Computed values

Fe3Co2Ni in Cmmm was studied in DFT-PBE, where its unit-cell volume (Z = 2) equals 137.8 Å³. Au3TaTe4 in P-43m was studied in DFT-PBEsol, where its unit-cell volume equals 238.6 Å³ and its number of formula units Z equals 1. orthorhombic Ta-Nb-Ga compound TaNb3Ga2 in Amm2 was studied in N12, where its unit-cell volume equals 202.1 Å³ and its number of formula units Z equals 2. cubic Sr3ZnO4 (strontium zinc oxide) in Pm-3m was studied in DFT-HSE06, where its unit-cell volume equals 125.0 Å³ and its number of formula units Z equals 1. vulcanite CuTe in Pmmn was studied in rev-vdW-DF2, where its unit-cell volume equals 90.15 Å³, its number of atoms in the cell equals 4 and its volume per atom equals 22.54 Å³. monoclinic Sr-Au-Cu compound Sr2AuCu in P21/m was studied in DFT-r2SCAN, where its unit-cell volume equals 230.7 Å³, its number of atoms in the cell equals 8 and its volume per atom equals 28.84 Å³. Within optB86b-vdW, hexagonal FeSe (iron selenide) in P63/mmc (remark: doubtful) is found to have a unit-cell volume (Z = 2) of 61.76 Å³. β′-MoO3 in P21/c was studied in DFT-r2SCAN, where its unit-cell volume (Z = 8) equals 430.4 Å³. Within r²SCAN+D3, monoclinic Cl2 Xe1 in P2/c is found to have a unit-cell volume of 467.9 Å³ and a number of atoms in the cell of 12. Within vdW-DF-cx, trigonal Lu2 O2 Se1 in P-3m1 is found to have a unit-cell volume (5 atoms) of 80.20 Å³. orthorhombic NaEuHf2O6 (sodium europium hafnium oxide) in Cmmm was studied in DFT-r2SCAN, where its unit-cell volume (Z = 2) equals 261.6 Å³. orthorhombic SrPdGe3 (strontium palladium germanide) in Fmm2 was studied in DFT-PBEsol, where its unit-cell volume (20 atoms) equals 404.4 Å³. orthorhombic Pb2 S1 Se1 in Pmn21 was studied in MACE-MPA-0 (machine-learned potential), where its unit-cell volume equals 231.4 Å³ and its number of formula units Z equals 2. Within r²SCAN+rVV10, Tl2S in P-3m1 is found to have a unit-cell volume (3 atoms) of 90.00 Å³. orthorhombic B1 Ga1 P1 Sb1 in Pmm2 was studied in DFT (LDA), where its unit-cell volume (Z = 1) equals 72.98 Å³. γ-TiAl was studied in MEAM (force field), where its unit-cell volume equals 33.10 Å³ and its number of formula units Z equals 1.